Calculated properties

At the r2SCAN+rVV10 shifted to the HSE06 gap level, VSbSe4 (C2/m) shows a theoretical E_onset − Eg of 0.07 eV, a direct optical absorption onset E_onset at 10 μm⁻¹ of 0.80 eV, an absorption coefficient at 589 nm from direct transitions of 32 per μm and an ideal solar cell efficiency η (thickness L = 0.5 μm, direct absorption) of 17.6 %.
At the r2SCAN shifted to the HSE06 gap level, KYbSiS4 (#4) shows a theoretical E_onset − Eg of 0.02 eV, a direct optical absorption onset E_onset at 10 μm⁻¹ of 2.23 eV, an absorption coefficient at 589 nm from direct transitions of 1.8 per μm and an ideal solar cell efficiency η (thickness L = 0.5 μm, direct absorption) of 20.9 %.
At the r2SCAN+rVV10 shifted to the HSE06 gap level, CaAuBr4 (#14) shows a theoretical E_onset − Eg of 0.01 eV, a direct optical absorption onset E_onset at 10 μm⁻¹ of 1.42 eV, an absorption coefficient at 589 nm from direct transitions of 0.00 per μm and an ideal solar cell efficiency η (thickness L = 0.5 μm, direct absorption) of 20.4 %.
At the r2SCAN+rVV10 shifted to the HSE06 gap level, C14H10CdN6S2 (P-1) shows a theoretical E_onset − Eg of 0.07 eV, a direct optical absorption onset E_onset at 10 μm⁻¹ of 2.89 eV, an absorption coefficient at 589 nm from direct transitions of 0.00 per μm and an ideal solar cell efficiency η (thickness L = 0.5 μm, direct absorption) of 5.9 %.
At the r2SCAN+rVV10 shifted to the HSE06 gap level, K3YBi2Se6 (#12) shows a theoretical E_onset − Eg of 0.45 eV, a direct optical absorption onset E_onset at 10 μm⁻¹ of 3.01 eV, an absorption coefficient at 589 nm from direct transitions of 0.00 per μm and an ideal solar cell efficiency η (thickness L = 0.5 μm, direct absorption) of 5.0 %.
At the r2SCAN+rVV10 shifted to the HSE06 gap level, KLi2NbSe4 (I-42m) shows a theoretical E_onset − Eg of 0.02 eV, a direct optical absorption onset E_onset at 10 μm⁻¹ of 2.67 eV, an absorption coefficient at 589 nm from direct transitions of 0.00 per μm and an ideal solar cell efficiency η (thickness L = 0.5 μm, direct absorption) of 14.9 %.
At the r2SCAN+rVV10 shifted to the HSE06 gap level, MgSb2Te4 (#166) shows a theoretical E_onset − Eg of 0.33 eV, a direct optical absorption onset E_onset at 10 μm⁻¹ of 1.24 eV, an absorption coefficient at 589 nm from direct transitions of 57 per μm and an ideal solar cell efficiency η (thickness L = 0.5 μm, direct absorption) of 21.1 %.
At the r2SCAN+rVV10 shifted to the HSE06 gap level, TaHSe2 (#160) shows a theoretical E_onset − Eg of 0.41 eV, a direct optical absorption onset E_onset at 10 μm⁻¹ of 3.09 eV, an absorption coefficient at 589 nm from direct transitions of 0.00 per μm and an ideal solar cell efficiency η (thickness L = 0.5 μm, direct absorption) of 7.1 %.
According to r2SCAN+rVV10 shifted to the HSE06 gap, Ba2CaAl2As4 (#12) has a theoretical E_onset − Eg of 0.51 eV, a direct optical absorption onset E_onset at 10 μm⁻¹ of 2.22 eV, an absorption coefficient at 589 nm from direct transitions of 5.4 per μm and an ideal solar cell efficiency η (thickness L = 0.5 μm, direct absorption) of 19.2 %.
According to r2SCAN shifted to the HSE06 gap, Zr2Pd2InSb (#122) has a theoretical E_onset − Eg of 0.17 eV, a direct optical absorption onset E_onset at 10 μm⁻¹ of 1.40 eV, an absorption coefficient at 589 nm from direct transitions of 44 per μm and an ideal solar cell efficiency η (thickness L = 0.5 μm, direct absorption) of 18.8 %.
According to r2SCAN+rVV10 shifted to the HSE06 gap, CdGa2I6 (#146) has a theoretical E_onset − Eg of 0.57 eV, a direct optical absorption onset E_onset at 10 μm⁻¹ of 3.11 eV, an absorption coefficient at 589 nm from direct transitions of 0.00 per μm and an ideal solar cell efficiency η (thickness L = 0.5 μm, direct absorption) of 2.8 %.
At the r2SCAN+U shifted to the HSE06 gap level, NaBa2Ni3O6 (#12) shows a theoretical E_onset − Eg of 0.04 eV, a direct optical absorption onset E_onset at 10 μm⁻¹ of 2.02 eV, an absorption coefficient at 589 nm from direct transitions of 14 per μm and an ideal solar cell efficiency η (thickness L = 0.5 μm, direct absorption) of 22.6 %.
At the r2SCAN+rVV10 shifted to the HSE06 gap level, C10H12S4 (#2) shows a theoretical E_onset − Eg of 0.20 eV, a direct optical absorption onset E_onset at 10 μm⁻¹ of 3.33 eV, an absorption coefficient at 589 nm from direct transitions of 0.00 per μm and an ideal solar cell efficiency η (thickness L = 0.5 μm, direct absorption) of 8.1 %.
At the r2SCAN shifted to the HSE06 gap level, KRa2BiO5 (#71) shows a theoretical E_onset − Eg of 0.40 eV, a direct optical absorption onset E_onset at 10 μm⁻¹ of 3.53 eV, an absorption coefficient at 589 nm from direct transitions of 0.00 per μm and an ideal solar cell efficiency η (thickness L = 0.5 μm, direct absorption) of 4.1 %.
At the r2SCAN shifted to the HSE06 gap level, K3IrO4 (#139) shows a theoretical E_onset − Eg of 0.51 eV, a direct optical absorption onset E_onset at 10 μm⁻¹ of 3.65 eV, an absorption coefficient at 589 nm from direct transitions of 1.1 per μm and an ideal solar cell efficiency η (thickness L = 0.5 μm, direct absorption) of 8.9 %.
At the r2SCAN shifted to the HSE06 gap level, K2Li2CeS4 (#12) shows a theoretical E_onset − Eg of 0.38 eV, a direct optical absorption onset E_onset at 10 μm⁻¹ of 2.77 eV, an absorption coefficient at 589 nm from direct transitions of 0.00 per μm and an ideal solar cell efficiency η (thickness L = 0.5 μm, direct absorption) of 9.3 %.
At the r2SCAN shifted to the HSE06 gap level, K3Tl2AcO6 (#12) shows a theoretical E_onset − Eg of 0.35 eV, a direct optical absorption onset E_onset at 10 μm⁻¹ of 3.36 eV, an absorption coefficient at 589 nm from direct transitions of 0.00 per μm and an ideal solar cell efficiency η (thickness L = 0.5 μm, direct absorption) of 11.1 %.
According to r2SCAN+rVV10 shifted to the HSE06 gap, K2SnTe3 (Cmce) has a theoretical E_onset − Eg of 0.42 eV, a direct optical absorption onset E_onset at 10 μm⁻¹ of 2.19 eV, an absorption coefficient at 589 nm from direct transitions of 1.7 per μm and an ideal solar cell efficiency η (thickness L = 0.5 μm, direct absorption) of 18.3 %.
According to r2SCAN+rVV10 shifted to the HSE06 gap, K2TiSe3 (#15) has a theoretical E_onset − Eg of 0.05 eV, a direct optical absorption onset E_onset at 10 μm⁻¹ of 1.86 eV, an absorption coefficient at 589 nm from direct transitions of 10 per μm and an ideal solar cell efficiency η (thickness L = 0.5 μm, direct absorption) of 26.0 %.
According to r2SCAN shifted to the HSE06 gap, Ca3USc2As6 (#12) has a theoretical E_onset − Eg of 0.13 eV, a direct optical absorption onset E_onset at 10 μm⁻¹ of 1.85 eV, an absorption coefficient at 589 nm from direct transitions of 23 per μm and an ideal solar cell efficiency η (thickness L = 0.5 μm, direct absorption) of 28.6 %.
At the r2SCAN+rVV10 shifted to the HSE06 gap level, Ba2ZnAs2 (#36) shows a theoretical E_onset − Eg of 0.60 eV, a direct optical absorption onset E_onset at 10 μm⁻¹ of 1.84 eV, an absorption coefficient at 589 nm from direct transitions of 15 per μm and an ideal solar cell efficiency η (thickness L = 0.5 μm, direct absorption) of 15.1 %.
According to r2SCAN shifted to the HSE06 gap, BaY2TiN4 (#63) has a theoretical E_onset − Eg of 0.40 eV, a direct optical absorption onset E_onset at 10 μm⁻¹ of 2.95 eV, an absorption coefficient at 589 nm from direct transitions of 0.00 per μm and an ideal solar cell efficiency η (thickness L = 0.5 μm, direct absorption) of 9.6 %.
At the r2SCAN+rVV10 shifted to the HSE06 gap level, K3Re2OBr10 (#97) shows a theoretical E_onset − Eg of 0.06 eV, a direct optical absorption onset E_onset at 10 μm⁻¹ of 1.32 eV and an ideal solar cell efficiency η (thickness L = 0.5 μm, direct absorption) of 19.5 %.
At the r2SCAN+U shifted to the HSE06 gap level, VO2 (C2/c) shows a theoretical E_onset − Eg of 0.29 eV, a direct optical absorption onset E_onset at 10 μm⁻¹ of 2.34 eV, an absorption coefficient at 589 nm from direct transitions of 0.00 per μm and an ideal solar cell efficiency η (thickness L = 0.5 μm, direct absorption) of 15.0 %.
According to r2SCAN shifted to the HSE06 gap + spin-orbit coupling, GaAtBr (#1) has a theoretical E_onset − Eg of 0.18 eV, a direct optical absorption onset E_onset at 10 μm⁻¹ of 2.53 eV, an absorption coefficient at 589 nm from direct transitions of 2.2 per μm and an ideal solar cell efficiency η (thickness L = 0.5 μm, direct absorption) of 22.2 %.
According to r2SCAN+rVV10 shifted to the HSE06 gap, CsTlNbBr6 (#15) has a theoretical E_onset − Eg of 0.15 eV, a direct optical absorption onset E_onset at 10 μm⁻¹ of 3.27 eV, an absorption coefficient at 589 nm from direct transitions of 0.00 per μm and an ideal solar cell efficiency η (thickness L = 0.5 μm, direct absorption) of 11.4 %.
According to r2SCAN+rVV10 shifted to the HSE06 gap, SrBiSe2F (#129) has a theoretical E_onset − Eg of 0.00 eV, a direct optical absorption onset E_onset at 10 μm⁻¹ of 1.42 eV, an absorption coefficient at 589 nm from direct transitions of 61 per μm and an ideal solar cell efficiency η (thickness L = 0.5 μm, direct absorption) of 31.3 %.